Computed values

Within DFT (r2SCAN), the (10-10) face of Cu4Mg3Zr (R-3m) (5.1 Å film) (remark: doubtful: the cells may differ in a second way, such as a distortion that only some of them made, so their differences needn't come from the stated change) is found to have a density of states N(E) averaged over approximately E_F ± 0.2 eV of 0.614 states/eV per atom.
Within rMS-RPBEl, Al6CuRu3 (P3m1) is found to have a density of states N(E) averaged over approximately E_F ± 0.2 eV of 0.480 states/eV per atom.
AgCu2Ni (P2/m) (+2% biaxial strain in the (100) plane, other dimensions held) was studied in DFT (PBEsol), where its density of states N(E) averaged over approximately E_F ± 0.2 eV equals 0.524 states/eV per atom, its ⟨v_F⟩ equals 4.977 10⁵ m/s, its strain energy equals 10.47 meV per atom and its half-trace of the in-plane stress tensor (compression negative) equals 6.644 GPa.
AlMo (Pmma) was studied in v2-sregTM, where its density of states N(E) averaged over approximately E_F ± 0.2 eV equals 0.558 states/eV per atom and its ⟨v_F⟩ equals 5.219 10⁵ m/s.
AsSc2Se (Pmmn) was studied in TPSS, where its density of states N(E) averaged over approximately E_F ± 0.2 eV equals 0.383 states/eV per atom.
Within DFT (r2SCAN), MnPbPd2 (Fm-3m) is found to have a density of states N(E) averaged over approximately E_F ± 0.2 eV of 0.436 states/eV per atom, a ⟨v_F⟩ of 7.308 10⁵ m/s, a spin polarization ratio near the Fermi energy of 1.85 % and a maximum local spin moment of 4.378 μ_B.
PPt5Si (P4/mmm) was studied in r2SCAN+rVV10, where its density of states N(E) averaged over approximately E_F ± 0.2 eV equals 0.385 states/eV per atom.
FeInRh2 (P4/mmm) (at 6 GPa) was studied in SCAN, where its density of states N(E) averaged over approximately E_F ± 0.2 eV equals 0.568 states/eV per atom, its ⟨v_F⟩ equals 3.396 10⁵ m/s, its spin polarization ratio near the Fermi energy equals -43.54 % and its maximum local spin moment equals 3.372 μ_B.
Within DFT (PBEsol), N2Nb3 (R-3c) is found to have a density of states N(E) averaged over approximately E_F ± 0.2 eV of 0.510 states/eV per atom.
W2Ru3Ir3 (P-6m2) was studied in MS2, where its density of states N(E) averaged over approximately E_F ± 0.2 eV equals 0.429 states/eV per atom.
Within LAK, CsCl-type FeSi is found to have a density of states N(E) averaged over approximately E_F ± 0.2 eV of 0.129 states/eV per atom.
CNb3Sb (Cmcm) was studied in DFT (PBEsol), where its density of states N(E) averaged over approximately E_F ± 0.2 eV equals 0.594 states/eV per atom.
Within r2SCAN-L, ε-Cu3Sn (Pmmn) (-0.8% biaxial strain in the (001) plane) is found to have a density of states N(E) averaged over approximately E_F ± 0.2 eV of 0.265 states/eV per atom.
Within rSCAN, Mg2Ti (P6/mmm) (remark: doubtful: a missing or small moment may come from starting with too little spin, or none) is found to have a density of states N(E) averaged over approximately E_F ± 0.2 eV of 1.275 states/eV per atom and a ⟨v_F⟩ of 2.388 10⁵ m/s.
The (101) face of GeLa2Pd2 (P4/mbm) (10.6 Å film) was studied in r2SCAN+D3(BJ)-ATM, where its density of states N(E) averaged over approximately E_F ± 0.2 eV equals 0.515 states/eV per atom.
IrPd3 (I4/mmm) was studied in DFT-LDA, where its density of states N(E) averaged over approximately E_F ± 0.2 eV equals 1.698 states/eV per atom and its ⟨v_F⟩ equals 2.623 10⁵ m/s.
Within r2SCAN+D3(BJ)-ATM, Mg2CdY3Cu3 (Amm2) (-2.25% biaxial strain in the (001) plane, other dimensions held) is found to have a density of states N(E) averaged over approximately E_F ± 0.2 eV of 0.726 states/eV per atom, a strain energy of 11.16 meV per atom and a half-trace of the in-plane stress tensor (compression negative) of -4.003 GPa.
Zr4LiC2Bi (P-6m2) was studied in hybrid DFT (HSE06), where its density of states N(E) averaged over approximately E_F ± 0.2 eV equals 0.387 states/eV per atom.
IrB (P63/mmc) was studied in MS2, where its density of states N(E) averaged over approximately E_F ± 0.2 eV equals 0.147 states/eV per atom.
AgLiMnAsTe4 (I-4) was studied in DFT (r2SCAN), where its density of states N(E) averaged over approximately E_F ± 0.2 eV equals 0.148 states/eV per atom, its spin polarization ratio near the Fermi energy equals -22.49 % and its maximum local spin moment equals 4.229 μ_B.
C3Sn2Zr5 (R-3m) was studied in vdW-DF3-opt1, where its density of states N(E) averaged over approximately E_F ± 0.2 eV equals 0.293 states/eV per atom.
Within SCAN, Cr2Ni2PdPt (P4/mmm) (remark: not the ground state; doubtful) is found to have a density of states N(E) averaged over approximately E_F ± 0.2 eV of 0.990 states/eV per atom.
Hf6Sb2As (P-62m) was studied in DFT (PBEsol), where its density of states N(E) averaged over approximately E_F ± 0.2 eV equals 0.828 states/eV per atom.
Within DFT (PBEsol), a (100) film of Ta2WTiC4 (about 9 Å thick, with Zr for the outermost Ti) is found to have a density of states N(E) averaged over approximately E_F ± 0.2 eV of 0.425 states/eV per atom.
Within hybrid DFT (HSE06), C2Nb4SZn (P-6m2) is found to have a density of states N(E) averaged over approximately E_F ± 0.2 eV of 0.385 states/eV per atom.
Within BLYP+SOC, Fe2Pt2Ni3 (I4/mmm) is found to have a density of states N(E) averaged over approximately E_F ± 0.2 eV of 1.254 states/eV per atom, a maximum local spin moment of 2.642 μ_B and a maximum on-site orbital magnetic moment (absolute value) of 0.078 μ_B.
Within DFT-LDA, W (Cccm) is found to have a density of states N(E) averaged over approximately E_F ± 0.2 eV of 0.966 states/eV per atom.
CrPt6Ru2 (C2/m) was studied in DFT (PBEsol) (remark: not the ground state), where its density of states N(E) averaged over approximately E_F ± 0.2 eV equals 1.198 states/eV per atom, its spin polarization ratio near the Fermi energy equals 8.92 %, its shear modulus (VRH average) equals 104.8 GPa, its Young's modulus E in the Hill approximation equals 280.1 GPa, its maximum local spin moment equals 0.994 μ_B and its Hill-averaged Poisson ratio equals 0.336.
Ti3Rh2Pt (P4/mmm) (on the lattice of Sc3Rh2Pt) was studied in SCAN, where its density of states N(E) averaged over approximately E_F ± 0.2 eV equals 1.498 states/eV per atom.
Bi2Sc3Se (Immm) was studied in DFT (r2SCAN), where its density of states N(E) averaged over approximately E_F ± 0.2 eV equals 0.415 states/eV per atom.
Within DFT (r2SCAN), LaPt (Cmcm) is found to have a density of states N(E) averaged over approximately E_F ± 0.2 eV of 0.727 states/eV per atom, a ⟨v_F⟩ of 5.462 10⁵ m/s, a Drude ħω_p (rms average over x, y and z) of 5.308 eV and a (ρλ)_avg over directions of 11.17 10⁻¹⁶ Ω m².
TaPt5 (C2/m) was studied in optB86b-vdW, where its density of states N(E) averaged over approximately E_F ± 0.2 eV equals 0.672 states/eV per atom.